compound & symmetry & case & functional & remark & result \\
\hline
Mg4AuIn3 & P4/mmm, No. 123 & - & r²SCAN & - & mean Bader basin volume V_Bader of Mg 7.4 Å^3; mean Bader basin volume V_Bader of Au 32.9 Å^3; mean Bader basin volume V_Bader of In 36.5 Å^3 \\
PbTi2O5 & C2 & - & HSE & - & lowest ω_opt(Γ) (< 0 if imaginary) -52.82 cm-1 \\
monoclinic arsenic tritelluride & - & temperature: 300, bands: hse06, carriers: holes, doping: 19 & perturbation theory (r2SCAN) & - & high-frequency dielectric constant used as input to AMSET 29.6 \\
TaCl3Br & C2/m, No. 12 & - & rVV10 & - & lowest ω_opt(Γ) (< 0 if imaginary) 34.99 cm-1 \\
CuRuF6 & P-1 & - & r²SCAN & - & single-crystal elastic constant C11 66.9 GPa; single-crystal elastic constant C12 6.4 GPa; single-crystal elastic constant C13 39.7 GPa; single-crystal elastic constant C22 42.6 GPa; single-crystal elastic constant C23 24.1 GPa; single-crystal elastic constant C33 90.7 GPa \\
Ir5CuGa6 & P2/m, No. 10 & - & r²SCAN & - & distance between the nearest iridium and gallium atoms 2.52 Å; distance between the nearest copper and gallium atoms 2.62 Å \\
YIn3Te6 & P21/m, No. 11 & - & r2SCAN+rVV10 & - & distance between the nearest indium and tellurium atoms 2.88 Å; distance between the nearest yttrium and tellurium atoms 3.11 Å \\
RbInS2 & I4/mcm & - & r2SCAN+rVV10 & doubtful: it includes the strain energy of another functional's geometry & heat of formation -1.19 eV per atom \\
Sr3Mg4Pd4 & Immm & - & r²SCAN & - & R at λ = 450 nm 53 %; R at λ = 550 nm 60 %; R at λ = 633 nm 65 %; R at λ = 650 nm 66 % \\
Sm2Pd2In & P4/mbm, No. 127 & - & r²SCAN & - & superconducting gap Δ neglecting 4f magnetic moments 0.088 meV; London penetration length excluding 4f moments 64 nm; coherence length in the absence of 4f local moments 750 nm; electronic heat capacity coefficient renormalised by electron-phonon coupling 9.9 mJ/(K² mol of formula units); N_↑(E_F) + N_↓(E_F) 0.57 per eV per atom; ω_p 3.8 eV \\
CaNiP2O7 & P-1, No. 2 & - & r2SCAN+U shifted to the HSE06 gap & - & energy at which direct absorption first reaches 1 per micrometre 5.61 eV; computed excess of the optical onset over the energy gap 0.11 eV; energy at which direct absorption first reaches 10 per micrometre 6.81 eV; linear absorption coefficient (direct transitions, 589 nm) 0.00 per μm; maximum theoretical PV efficiency for a 0.5-micrometer-thick absorber (direct absorption only) 0.0 % \\
Hf2GaGe & P21/m, No. 11 & - & r²SCAN & metallic, and in good metals electrons carry most of the heat & B/G 1.70; speed of sound (longitudinal) 4.66 km s⁻¹; shear wave velocity 2.67 km s⁻¹; average speed of sound 2.97 km s⁻¹; Debye temperature T_D 336 K; minimum lattice thermal conductivity 0.80 W/(m K) \\